PBEsol predicts that Au₄K₄PbSn (space group C2) has a unit cell volume (20 atoms) of 590.0 Å³.

r²SCAN+D3(BJ)-ATM+SOC predicts that C₃NNbTi₃ (space group Amm2) has a unit cell volume (Z = 2) of 163.2 Å³.

PET-OMat-S (machine-learned potential) gives BeCuSe₂ (space group I4̄2d) a unit cell volume of 303.2 Å³ and a number of atoms in the cell of 16.

r²SCAN+rVV10 predicts that Br₂Ca₃H₄ (space group I4/mmm) has a unit cell volume (Z = 2) of 309.2 Å³ and a volume per atom of 17.18 Å³.

PET-OMAD-S (machine-learned potential) predicts that AlB₂GaN₄ (space group R3m) has a unit cell volume (hexagonal axes) of 200.4 Å³ and a number of formula units Z of 3.

MACE-MPA-0+D3(BJ) (machine-learned potential) predicts that Ge₂N₂O (space group Cmc2₁) has a unit cell volume (Z = 4) of 275.5 Å³.

PBEsol gives Mg2HgIn2Pb (space group Pm) a unit cell volume (Z = 2) of 288.1 Å³.

r²SCAN predicts that ScMoN2 (space group P63/mmc) has a unit cell volume of 83.52 Å³ and a number of formula units Z of 2.

r²SCAN+rVV10 predicts that AgSrTe₃Y (space group P2₁/m) has a unit cell volume of 376.4 Å³ and a number of atoms in the cell of 12.

r²SCAN+rVV10 predicts that O₆SbScTi (space group Pna2₁) has a unit cell volume of 403.9 Å³, a number of atoms in the cell of 36 and a volume per atom of 11.22 Å³.

r²SCAN+D3(BJ) gives Ba₄O₃ (space group P4̄3m) a unit cell volume (Z = 1) of 219.8 Å³ and a volume per atom of 31.40 Å³.

LDA predicts that LiBe2SiGe (space group P4/nmm) has a unit cell volume (Z = 2) of 135.1 Å³.